Simulation summary

W2RuCo5 (Amm2), -3% uniaxial strain along [010] by r2SCAN+rVV10 => density of states within about 0.2 eV of the Fermi energy 0.845 states/eV per atom
AuCuHgSiS4 (I-4, #82) by DFT-r2SCAN => E_form -0.38 eV per atom
USn (R-3m, #166) by DFT-PBEsol (remark: doubtful) => density of states within about 0.2 eV of the Fermi energy 2.130 states/eV per atom
La2FeAlO6 (C2/m, #12), +3% biaxial strain in the (001) plane by DFT-r2SCAN => largest La–ligand distance in the first coordination shell 2.568 Å, strain along the (001) plane normal -1.807 %
Ag2CdO4 (I41/amd, #141), positive charge carriers (holes) by r2SCAN with spin–orbit coupling (remark: The undoped crystal's own electrons and holes change the coefficient by 10 μV/K or more up to 10¹⁸ per cm³ at 600 K and up to 10²⁰ at 900 K, and the second set's often at heavier doping and lower temperature too. Those values, of which some even have their sign reversed, hang on the gap, and on giving electrons and holes the same relaxation time. r2SCAN usually makes a gap too narrow. HSE06 gives these bands a gap of 1.99 eV) => S at carrier concentration 1e+18 cm⁻³ and T = 300 K 753 μV/K, S at carrier concentration 1e+19 cm⁻³ and T = 300 K 555 μV/K, S at carrier concentration 1e+20 cm⁻³ and T = 300 K 358 μV/K, S at carrier concentration 1e+21 cm⁻³ and T = 300 K 172 μV/K
Zr2MoB6 (P6/mmm, #191) by DFT-r2SCAN => fractional change in magnetic moment per fractional change in volume 1.85, modulus of hydrostatic compression 258 GPa
Ba4ZnO(100) (Cmcm, #63) by PET-MAD, on structures that it relaxed and DFT didn't (remark: on (100), next to Ba) => MLIP activation barrier Ea for H2 dissociation from the gas phase at MLIP-optimized geometries 0.14 eV, ETS for H2 dissociation (relaxed and evaluated with an ML potential) 0.14 eV
AgCdBS3(001) (Cc, #9) by r2SCAN+rVV10 => specific surface energy 0.41 J/m²
SnMo6Se8 (R-3) by DFT-r2SCAN => CIELAB lightness L* 70, a* coordinate in CIELAB color space 2, b* (CIELAB color) -3, chroma (C*ab) 3
BaPbF4 (P4/mmm, #123) by DFT-r2SCAN => mean Bader atomic volume of barium 23.8 Å³, mean Bader atomic volume of lead 21.4 Å³, mean Bader atomic volume of fluorine 15.8 Å³
CuIn2PSe2 (I-4m2) by r2SCAN+rVV10 => vibrational free energy F_vib at T = 50 K 29 meV atom⁻¹, vibrational free energy F_vib at T = 100 K 23 meV atom⁻¹, vibrational free energy F_vib at T = 298 K -34 meV atom⁻¹, vibrational free energy F_vib at T = 600 K -180 meV atom⁻¹, vibrational free energy F_vib at T = 1000 K -433 meV atom⁻¹
Tl2SiS3 (P-1, #2), Tl_i defect, in the growth that favours it most by r2SCAN+rVV10 with HSE06 band edges => energy of defect formation with the Fermi level at the gap centre 0.89 eV
Co2AgZn3 (Cmmm, #65) by DFT-r2SCAN => convex hull distance ΔE_hull 100 meV atom⁻¹, cohesive energy of the solid 2.75 eV per atom, density 8.78 g/cm3
amorphous Mg46Si44Ti10 oxide by a learned potential => density 2.743 g/cm3, number density of atoms 79.211 atoms/nm³, average cation CN 4.512
C7H7MgNO6 (C2/c) by r2SCAN+rVV10 => electron occupation of the 2p subshell per oxygen atom 4.9, occupied O 2p band center relative to the valence band maximum -2.66 eV
LiMg6 (R-3) by isotropic Eliashberg theory in r2SCAN => superconducting Tc within the isotropic approximation to Eliashberg theory 0.0 K
Cu4CdZnSn2S8 (P-42m, #111) by r2SCAN with spin–orbit coupling (remark: The undoped crystal's own electrons and holes change the coefficient by 10 μV/K or more up to 10¹⁹ per cm³ at 600 K and up to 10²⁰ at 900 K, and the second set's often at heavier doping and lower temperature too. Those values, of which some even have their sign reversed, hang on the gap, and on giving electrons and holes the same relaxation time. r2SCAN usually makes a gap too narrow. HSE06 gives these bands a gap of 1.13 eV) => Seebeck coefficient at zero doping and 300 K with 1/τ(E) ∝ DOS(E) -465 μV/K, Seebeck coefficient at zero doping and 600 K with 1/τ(E) ∝ DOS(E) -213 μV/K, Seebeck coefficient at zero doping and 900 K with 1/τ(E) ∝ DOS(E) -138 μV/K
Zr3O (Imma) by DFT-r2SCAN => shear modulus 82 GPa, elastic modulus 206 GPa
Ti5WAu2 (P-4m2) by DFT-HSE06 => E_form -0.25 eV per atom
ZnAl6SiP8 (P3m1) by DFT-r2SCAN => E_form -0.62 eV per atom
Cs2PbCl6(100) [Fm-3m]/BiVO4(010) [C2/c] interface by r2SCAN+rVV10 with HSE06 band edges => hole barrier from Cs2PbCl6 into BiVO4 0.207 eV, electron barrier from BiVO4 into Cs2PbCl6 -0.509 eV
MnAg2Au (Pmm2, #25) by DFT-r2SCAN => net magnetization 0.00 μB per atom
GaTaO4 (Cmmm, #65) by DFT-r2SCAN => lowest ω_opt(Γ) (< 0 if imaginary) 89.95 1/cm
Ti4Co3Ni (R-3m, #166) by r2SCAN with spin–orbit coupling => μ_orb of Ni (spins ∥ c) 0.030 Bohr magnetons, m_orb(Ni) for M ∥ a 0.030 Bohr magnetons